PET-MAD-S 1.6 (machine-learned potential) predicts that cubic Rh₂CuV [Fm3̄m, cubic] has a unit cell volume of 209.8 Å³ and a number of formula units Z of 4.